Within PBEsol, ordered SrCuP0.5As0.5 in P-6m2 is found to have a DOS near EF (about ±0.2 eV) of 0.131 states/eV per atom, a Hill-averaged shear modulus GH of 46.55 GPa, an E_Hill of 114.1 GPa, an elastic stiffness constant C11 of 156.8 GPa, an elastic stiffness constant C12 of 38.99 GPa and an elastic stiffness constant C13 of 39.53 GPa.
Within r2SCAN shifted to the HSE06 gap with spin–orbit coupling, Na2Au2ThTe4 in C2/m is found to have a computed absorption onset relative to the band gap of 0.56 eV, an E_onset (direct absorption, α = 10/μm) of 1.90 eV, an α_dir(589 nm) of 13 per μm and a maximum theoretical PV efficiency for a 0.5-micrometer-thick absorber (direct absorption only) of 10.0 %.
Within r2SCAN+rVV10, C2/c SrGeO3(10-1) on P42/mnm MgH2(110) is found to have a work of interfacial separation of 0.77 J m⁻², a shortest film–substrate distance of 2.00 Å and an interface dipole potential step ΔV of -1.17 eV.
Pb4CdTe5 in P-6m2 was studied in PBEsol, where its atomic volume equals 40 Å^3/atom.
SrAuSn2 in Cmcm was studied in r2SCAN, where its formation energy from the elements equals -0.6 eV/atom.
In the lab, MoSe2 (P63/mmc) shows a cohesive energy of 4.55 eV per atom (heats of formation). In the lab, MoSe2 (hexagonal, P63/mmc) shows a density of 6.9 g/cm³ (298 K). Within r2SCAN+rVV10, molybdenum diselenide in P-6m2 is found to have a ρ of 6.22 g/cm³, an energy above the convex hull of competing phases of 25 meV per atom and a cohesive energy (E_coh) of 4.51 eV/atom.
SrZnGe2 in Cmcm was studied in r2SCAN, where its bulk modulus B equals 57 GPa.
TiFe2Al in P4/mmm was studied in rVV10, where its atomic volume equals 12 Å^3/atom.